Computed values

| Crystal | Space group | Theory | Result |
|---|---|---|---|
| Nb-V-Al compound Nb2VAl | #225 | r2SCAN+rVV10 | volume of the conventional unit cell (16 atoms) 260.0 Å³ |
| U-Fe-Sn compound U2Fe2Sn | #127 | DFT-r2SCAN | conventional cell volume (Z = 2) 190.6 Å³ |
| Ta5B4C | #59 | DFT-PBE | volume of the conventional unit cell (20 atoms) 227.8 Å³; volume per atom 11.39 Å³ |
| V2Mo2O11 | C2/c | r2SCAN+U | cell volume V 1019 Å³; number of formula units Z 4 |
| rubidium nickel arsenide Rb2NiAs2 | #62 | DFT-r2SCAN | unit cell volume 604.6 Å³; number of atoms in the cell 20 |
| La-Ni-Zn compound LaNi4Zn | #65 | DFT-HSE06 | unit cell volume (12 atoms) 175.2 Å³ |
| CsRhS2 | R3m | DFT-r2SCAN | unit cell volume (hexagonal axes) 270.5 Å³; number of formula units Z 3 |
| Al2B4N5As | #8 | rVV10 | conventional cell volume 310.5 Å³; number of atoms in the cell 24 |